Simulation summary

With r2SCAN, we obtain for the (10-10) surface of Mn2Fe3Al4 [P-3m1] (3.5 Å film) a density of states within about 0.2 eV of the Fermi level of 0.552 states/eV per atom, a spin polarisation near the Fermi level of -8.83 % and a largest spin moment on one atom of 3.760 μB.
With WC, we obtain for a (110) slab of Ta2WMo [P4/mmm, No. 123] (4.5 Å thick layer) a density of states within about 0.2 eV of the Fermi level of 1.301 states/eV per atom.
With HSE06+D3(BJ), we obtain for Hf2TaSe6 [R-3, No. 148] (-1.6% isotropic strain within the (0001) plane) a density of states within about 0.2 eV of the Fermi level of 0.293 states/eV per atom.
With optB88-vdW, we obtain for ScAgSn [P-6m2, No. 187] a density of states within about 0.2 eV of the Fermi level of 0.586 states/eV per atom and a mean Fermi velocity of 4.388 10⁵ m/s.
Calculations on LaPt2ZnSi [P4/nmm, No. 129] with r2SCAN yield a density of states within about 0.2 eV of the Fermi level of 0.694 states/eV per atom.
With SCAN, we obtain for LaYGaGe [Amm2, No. 38] a density of states within about 0.2 eV of the Fermi level of 0.742 states/eV per atom and a mean Fermi velocity of 2.909 10⁵ m/s.
With r²SCAN+SOC, we obtain for rock-salt yttrium monosulfide [Fm-3m, No. 225] a density of states within about 0.2 eV of the Fermi level of 0.424 states/eV per atom.
With PBEsol, we obtain for Ni5Pd [R32] a density of states within about 0.2 eV of the Fermi level of 1.950 states/eV per atom, a spin polarisation near the Fermi level of -83.45 %, a shear modulus (Hill average) of 76.33 GPa, a Young's modulus (Hill average) of 205.2 GPa, an elastic constant C11 of 341.3 GPa and an elastic constant C12 of 172.7 GPa.